Calculated properties

Within r2SCAN + spin-orbit coupling, conduction electrons in tetragonal In2AlAs3 (I-4m2, No. 119) is found to have a thermopower at 300 K for a doping level of 1e+18 cm⁻³ of -156 uV/K and a thermopower at 300 K for a doping level of 1e+19 cm⁻³ of -48 uV/K. Rb2AgAuCl6 (I4/mmm) was studied in r2SCAN+rVV10, where its distance to the convex hull equals 0.0 meV/atom, its cohesive energy equals 2.97 eV/atom, its mass density equals 4.18 g cm⁻³ and its heat of formation with spin-orbit effects included equals -1.326 eV/atom. Within DFT-HSE06, hexagonal Zn2Mn3O8 (P63mc, No. 186) is found to have an elastic modulus E at the HSE06 level of 190 GPa, a shear modulus μ of 72 GPa, a K of 170 GPa and a longitudinal speed of sound of 7.08 km s⁻¹. Within r2SCAN shifted to the HSE06 gap, LaScGe2O7 (C2) is found to have a zero-frequency electronic refractive index of 1.83, a high-frequency dielectric constant ε_∞ of 3.35, an optical constant n at 589 nm of 1.86, a static electronic birefringence of 0.061, an optical anisotropy Δn (589 nm) of 0.064 and an Abbe no. of 46. Within optB88-vdW, Sc2N (P-3m1) is found to have a calculated energy gap of 0.0 eV. Within DFT-HSE06, rhombohedral Ba3MgC4N8 (R-3m, No. 166) is found to have a calculated energy gap of 3.8 eV. Pb_{Te} in rock salt PbTe (Fm-3m, No. 225) was studied in r2SCAN+rVV10 with HSE06 band edges, where its spectral width of the emission at T = 300 K (h⁺ capture, initial q = +3) equals 0.21 eV. Within r2SCAN+rVV10, orthorhombic CoTaTe5 (Cmcm, No. 63) is found to have a formation energy from the elements of -0.3 eV/atom. Within DFT-r2SCAN, cubic Pa7Te (Fm-3m, No. 225) is found to have a density of states at the Fermi level with spin-orbit coupling of 1.40 per eV per atom. trigonal LiSb4Se7 (P-3m1, No. 164) was studied in r2SCAN+rVV10, where its ħω_p,a equals 1.92 eV, its ħω_p,b equals 1.92 eV, its ω_p (E ∥ c) equals 0.96 eV and its largest principal plasma frequency equals 1.92 eV. orthorhombic Sr3VO6 (Cmc21, No. 36) was studied in DFT-r2SCAN, where its elastic tensor component C44 equals 36.7 GPa, its elastic tensor component C55 equals 36.6 GPa and its elastic tensor component C66 equals 18.3 GPa. Within PET-OMAD-S (machine-learned potential), the tetragonal ordered Hf0.5Ti0.5Ag(110) surface (P4mm, No. 99) (9.4 Å film) is found to have an E_surf of 1.7 J/m^2. Within derived from VASP (r2SCAN) and from the RPA on formation and cohesion (on r2SCAN's orbitals), tetragonal Ti4AlSi7 (I-4m2, No. 119) is found to have a shift in formation energy E_f on going from DFT to RPA of 0.065 eV/atom. the tetragonal TaIr2Cu(100) surface (I4/mmm, No. 139) (5.9 Å film) was studied in DFT-PBEsol, where its calculated energy gap equals 0.0 eV. tetragonal YFeCrSi2 (I-4m2, No. 119) was studied in PET-OMat-S (machine-learned potential), where its lowest optical-branch frequency at the BZ center (negative for an imaginary mode) equals 165.8 cm⁻¹. Within BEEF-vdW, ZrPt4Sn (F-43m) is found to have a lowest optical-branch frequency at the BZ center (negative for an imaginary mode) of -73.55 cm⁻¹.